Calculated properties

Q: What does r2SCAN meta-GGA give for MgVSn4 (I4/mcm)?
A: The average Bader volume of Mg is 6.6 Å^3, the average Bader volume of V is 14.8 Å^3 and the average Bader volume of Sn is 29.2 Å^3.

Q: What does r2SCAN meta-GGA give for Y2Ti3O9 (Pnma)?
A: The average Bader volume of Y is 11.9 Å^3, the average Bader volume of Ti is 6.8 Å^3 and the average Bader volume of O is 13.2 Å^3.

Task: estimate the r2SCAN meta-GGA result for SrHgF6 (R-3m).
Answer: average Bader volume of Sr 16.7 Å^3, average Bader volume of Hg 14.5 Å^3 and average Bader volume of F 13.6 Å^3

Q: What does r2SCAN meta-GGA give for HfZrTiPd4As4 (Pm)?
A: The average Bader volume of Hf is 13.8 Å^3, the average Bader volume of Zr is 13.7 Å^3, the average Bader volume of Ti is 11.0 Å^3, the average Bader volume of Pd is 18.1 Å^3 and the average Bader volume of As is 20.9 Å^3.

Q: What does r2SCAN meta-GGA give for Mg2Zn3Sn (P63/mmc)?
A: The average Bader volume of Mg is 7.5 Å^3, the average Bader volume of Zn is 19.9 Å^3 and the average Bader volume of Sn is 41.1 Å^3.

Q: What does r2SCAN meta-GGA give for CeB2C (R-3m)?
A: The average Bader volume of Ce is 18.0 Å^3, the average Bader volume of B is 7.9 Å^3 and the average Bader volume of C is 13.8 Å^3.

Task: estimate the r2SCAN meta-GGA result for LaRuAsO (P4/nmm).
Answer: average Bader volume of La 19.5 Å^3, average Bader volume of Ru 18.3 Å^3, average Bader volume of As 21.6 Å^3 and average Bader volume of O 13.5 Å^3

Task: estimate the r2SCAN meta-GGA result for Ca2Pd6B (P4/mmm).
Answer: average Bader volume of Ca 11.8 Å^3, average Bader volume of Pd 19.1 Å^3 and average Bader volume of B 6.7 Å^3

Task: estimate the r2SCAN+rVV10 result for CH4N6 (P21/c).
Answer: average Bader volume of C 5.1 Å^3, average Bader volume of H 2.9 Å^3 and average Bader volume of N 13.6 Å^3

Q: What does r2SCAN+rVV10 give for C16H13BrFN3O2S (P-1)?
A: The average Bader volume of F is 15.9 Å^3.

Q: What does r2SCAN+rVV10 give for CaMnSb2 (P4/nmm)?
A: The average Bader volume of Ca is 14.8 Å^3, the average Bader volume of Mn is 15.8 Å^3 and the average Bader volume of Sb is 35.9 Å^3.

Task: estimate the r2SCAN+rVV10 result for LiBeGaCl4 (P21/m).
Answer: average Bader volume of Li 4.0 Å^3, average Bader volume of Be 1.8 Å^3, average Bader volume of Ga 23.7 Å^3 and average Bader volume of Cl 30.1 Å^3

Task: estimate the r2SCAN meta-GGA result for LaPd2Ge2 (I4/mmm).
Answer: average Bader volume of La 21.6 Å^3, average Bader volume of Pd 19.5 Å^3 and average Bader volume of Ge 18.4 Å^3

Q: What does r2SCAN+rVV10 give for (Cl3)(AsF6) (P21/c)?
A: The average Bader volume of As is 5.0 Å^3, the average Bader volume of Cl is 24.0 Å^3 and the average Bader volume of F is 15.1 Å^3.

Q: What does r2SCAN+rVV10 give for Ac2OTe2 (Ibam)?
A: The average Bader volume of Ac is 25.2 Å^3, the average Bader volume of O is 13.6 Å^3 and the average Bader volume of Te is 44.7 Å^3.

Q: What does r2SCAN meta-GGA give for La5Al2 (Ibam)?
A: The average Bader volume of La is 29.8 Å^3 and the average Bader volume of Al is 35.5 Å^3.

Task: estimate the r2SCAN meta-GGA result for Li4DyTm3S8 (R-3m).
Answer: average Bader volume of Li 3.9 Å^3, average Bader volume of Dy 15.1 Å^3, average Bader volume of Tm 14.0 Å^3 and average Bader volume of S 30.6 Å^3

Q: What does r2SCAN meta-GGA give for Sr(NH2)2 (I41/amd)?
A: The average Bader volume of Sr is 18.3 Å^3, the average Bader volume of N is 20.2 Å^3 and the average Bader volume of H is 5.6 Å^3.

Task: estimate the r2SCAN meta-GGA result for LaCuS2 (P21/c).
Answer: average Bader volume of La 20.3 Å^3, average Bader volume of Cu 13.2 Å^3 and average Bader volume of S 24.7 Å^3

Q: What does r2SCAN+rVV10 give for KBaInAs2 (C2/m)?
A: The average Bader volume of K is 24.4 Å^3, the average Bader volume of Ba is 31.4 Å^3, the average Bader volume of In is 25.1 Å^3 and the average Bader volume of As is 42.7 Å^3.

Task: estimate the r2SCAN meta-GGA result for Ni3Sb2Te2 (C2/m).
Answer: average Bader volume of Ni 12.9 Å^3, average Bader volume of Sb 23.3 Å^3 and average Bader volume of Te 26.2 Å^3

Task: estimate the r2SCAN meta-GGA result for Pb2BiAlS5 (Cmc21).
Answer: average Bader volume of Pb 24.3 Å^3, average Bader volume of Bi 21.9 Å^3, average Bader volume of Al 5.3 Å^3 and average Bader volume of S 29.0 Å^3

Task: estimate the r2SCAN+U result for Mg3FeSi2O8 (P21/c).
Answer: average Bader volume of Mg 4.8 Å^3, average Bader volume of Fe 9.9 Å^3, average Bader volume of Si 2.8 Å^3 and average Bader volume of O 14.7 Å^3

Q: What does r2SCAN meta-GGA give for Mg3Al (Pm-3m)?
A: The average Bader volume of Mg is 9.5 Å^3 and the average Bader volume of Al is 54.1 Å^3.

Task: estimate the r2SCAN meta-GGA result for Y5AgS8 (I-4).
Answer: average Bader volume of Ag 18.3 Å^3, average Bader volume of Y 14.2 Å^3 and average Bader volume of S 25.2 Å^3

Task: estimate the r2SCAN meta-GGA result for Ca3Cu2Sn3 (C2/m).
Answer: average Bader volume of Ca 15.0 Å^3, average Bader volume of Cu 19.8 Å^3 and average Bader volume of Sn 36.4 Å^3

Task: estimate the r2SCAN meta-GGA result for La2NiPd3As4 (P-4m2).
Answer: average Bader volume of La 21.6 Å^3, average Bader volume of Ni 14.5 Å^3, average Bader volume of Pd 18.6 Å^3 and average Bader volume of As 19.6 Å^3

Q: What does r2SCAN+rVV10 give for PbS (P63mc)?
A: The average Bader volume of Pb is 24.9 Å^3 and the average Bader volume of S is 29.1 Å^3.

Q: What does r2SCAN+rVV10 give for BaAu4As2 (C2/m)?
A: The average Bader volume of Ba is 26.7 Å^3, the average Bader volume of Au is 24.2 Å^3 and the average Bader volume of As is 22.0 Å^3.

Task: estimate the r2SCAN meta-GGA result for ordered W0.25Mo0.75 (Fm-3m).
Answer: average Bader volume of W 17.0 Å^3 and average Bader volume of Mo 15.3 Å^3

Q: What does r2SCAN+rVV10 give for CsKZnI4 (P21/m)?
A: The average Bader volume of Cs is 41.7 Å^3, the average Bader volume of K is 23.2 Å^3, the average Bader volume of Zn is 15.0 Å^3 and the average Bader volume of I is 53.9 Å^3.

Q: What does r2SCAN meta-GGA give for TiHg (P4/mmm)?
A: The average Bader volume of Ti is 12.5 Å^3 and the average Bader volume of Hg is 24.7 Å^3.